Calculated properties

Calculations on δ′-niobium mononitride (P63/mmc, no. 194) with DFT-PBE yield a cell volume of 42.85 Å³ and a number of formula units Z of 2.
With DFT-r2SCAN, we obtain for sodium tantalum oxide (R-3c, no. 167) a cell volume (hexagonal axes, 30 atoms) of 355.0 Å³.
With DFT-PBEsol, we obtain for SrIn2O4 (C2) a cell volume of 426.8 Å³, a number of atoms in the cell of 28 and a volume per atom of 15.24 Å³.
With optB86b-vdW, we obtain for NiAgCu2 intermetallic (P2/m, no. 10) a cell volume (4 atoms) of 51.21 Å³.
Calculations on Nb4C3 (C2/m) with r2SCAN+SOC yield a cell volume of 175.9 Å³ and a number of formula units Z of 2.
With AM05, we obtain for Ge9Si7 (Cm, no. 8) a cell volume of 701.7 Å³, a number of formula units Z of 2 and a volume per atom of 21.93 Å³.
Calculations on stillwellite-type calcium borophosphate with DFT-r2SCAN yield a cell volume of 255.4 Å³, a number of atoms in the cell of 24 and a volume per atom of 10.64 Å³.
Calculations on ScAg2Al intermetallic (Fm-3m, no. 225) with DFT (LDA) yield a cell volume (16 atoms) of 266.8 Å³ and a volume per atom of 16.68 Å³.
With DFT-r2SCAN, we obtain for RbBaSrO6I (R3) a cell volume (hexagonal axes, Z = 3) of 551.3 Å³ and a volume per atom of 18.38 Å³.
Calculations on ScZr2Ni2 intermetallic (P4/mbm, no. 127) with DFT-PBEsol yield a cell volume of 171.8 Å³, a number of atoms in the cell of 10 and a volume per atom of 17.18 Å³.
Calculations on LaCuAs (P63/mmc) with r2SCAN+rVV10 yield a cell volume (Z = 2) of 127.1 Å³.
With DFT-PBEsol, we obtain for TiAlN2 (titanium aluminum nitride) (P3m1, no. 156) a cell volume (8 atoms) of 89.60 Å³ and a volume per atom of 11.20 Å³.
Calculations on Pb3ZnTe4 (lead zinc telluride) (P-43m, no. 215) with DFT-r2SCAN yield a cell volume (8 atoms) of 340.2 Å³ and a volume per atom of 42.53 Å³.
With DFT-PBEsol, we obtain for Rh4NiZn (C2/m) a cell volume of 155.6 Å³ and a number of atoms in the cell of 12.
Calculations on LiRaVF6 (lithium radium vanadium fluoride) (C2, no. 5) with r2SCAN+U yield a cell volume of 277.9 Å³ and a number of atoms in the cell of 18.
With PET-OMat-S (machine-learned potential), we obtain for Hf2RuNi intermetallic (P4/mmm, no. 123) a cell volume of 66.23 Å³ and a number of atoms in the cell of 4.
Calculations on SrZnIn3 intermetallic (I4mm, no. 107) with DFT-r2SCAN yield a cell volume (10 atoms) of 259.0 Å³.
Calculations on Al2BeSiN4 (Pc, no. 7) with r2SCAN+rVV10 yield a cell volume (Z = 2) of 149.0 Å³.
Calculations on NiCoB2 (nickel cobalt boride) (P21/m, no. 11) with DFT-PBEsol yield a cell volume (Z = 2) of 61.61 Å³ and a volume per atom of 7.701 Å³.
Calculations on CGeSi3 (R3m, no. 160) with DFT-HSE06 yield a cell volume (hexagonal axes, 30 atoms) of 492.9 Å³.
Calculations on CsAlS2 (cesium aluminum sulfide) (C2/c, no. 15) with rev-vdW-DF2 yield a cell volume (Z = 4) of 491.7 Å³ and a volume per atom of 30.73 Å³.
Calculations on PbCl2-type tin(II) chloride with AM05 yield a cell volume of 313.6 Å³ and a number of atoms in the cell of 12.
Calculations on BaMgPF (P4/nmm) with rev-vdW-DF2 yield a cell volume (Z = 2) of 176.8 Å³ and a volume per atom of 22.09 Å³.
With r2SCAN+rVV10, we obtain for silver antimony telluride (R-3m, no. 166) a cell volume (hexagonal axes, Z = 3) of 334.9 Å³ and a volume per atom of 27.91 Å³.
Calculations on CdSiN2 (I-42d, no. 122) with MACE-MPA-0+D3(BJ) (machine-learned potential) yield a cell volume of 188.2 Å³, a number of formula units Z of 4 and a volume per atom of 11.76 Å³.
Calculations on rock-salt CaSe (Fm-3m) with DFT (LDA) yield a cell volume of 196.8 Å³ and a number of formula units Z of 4.
With DFT-r2SCAN, we obtain for AuCu2VSe4 (P-42m) a cell volume of 187.0 Å³ and a number of atoms in the cell of 8.
With DFT-r2SCAN, we obtain for PtPdNiAl intermetallic (Pmmm, no. 47) a cell volume of 53.80 Å³, a number of formula units Z of 1 and a volume per atom of 13.45 Å³.
Calculations on As4Se3O4 (Amm2) with DFT-r2SCAN yield a cell volume (22 atoms) of 366.7 Å³.
Calculations on PdInSn intermetallic (P63mc, no. 186) with DFT (LDA) yield a cell volume (Z = 2) of 128.8 Å³ and a volume per atom of 21.47 Å³.
With r2SCAN+D3(BJ)-ATM, we obtain for Ga2In2As3Sb (P3m1, no. 156) a cell volume (8 atoms) of 214.8 Å³.
With DFT-PBEsol, we obtain for CaLa2SnN (calcium lanthanum tin nitride) (P4/mmm, no. 123) a cell volume of 123.8 Å³ and a number of atoms in the cell of 5.